Calculated properties

Nb3TiC2Sn2 (P3m1)
functional: DFT (LDA)
E_f: -0.61 eV atom⁻¹

ordered MgAuAl₀.₇₅Ga₀.₂₅ (P-43m, no. 215)
functional: DFT-HSE06
E_f: -0.40 eV atom⁻¹

tetragonal CeC2 (I4/mmm)
functional: DFT-HSE06
E_f: -0.24 eV atom⁻¹
measured: formation enthalpy = -97.1 kJ/mol (tetragonal, 298 K)

CrSbTe₃ (Pnma, no. 62)
functional: r2SCAN+rVV10
E_f: -0.29 eV atom⁻¹